At the r2SCAN+U level, Cu5ZnPt2O8 (Immm) shows a cell volume V (32 atoms) of 366.7 Å³ and a volume per atom of 11.46 Å³.